First-principles data

[DFT-HSE06] CaMn2HfO6 [R3]: computed Eg^dir = 1.89 eV, computed band gap in the presence of spin-orbit coupling = 1.54 eV
[PBEsol+DMFT at 600 K with J = 0.4 eV and a fixed double counting, paramagnetic] YFe₃Al₉ [C2/m], j: 0.4, double counting: fixed, bands: pbesol, kelvin: 600: DMFT spectral gap in the paramagnetic state = 0.0 eV, m*/m_band (DMFT) = 1.66, Sommerfeld parameter γ per f.u. in dynamical mean-field theory (DMFT) = 64.5 mJ/(mol K²), largest long-lived local moment along one axis in paramagnetic DMFT = 0.60 μ_B, largest instantaneous local magnetic moment along one axis from DMFT = 1.66 μ_B
[HSE06 + SOC] half-Heusler ScPdSb [F-43m]: undoped Seebeck coefficient at 300 K in the density-of-states scattering model = 633 μV/K, undoped Seebeck coefficient at 600 K in the density-of-states scattering model = 328 μV/K, undoped Seebeck coefficient at 900 K in the density-of-states scattering model = 229 μV/K
[r2SCANh] TiVO₄ [C222₁]: formation energy from the elements = -3.01 eV per atom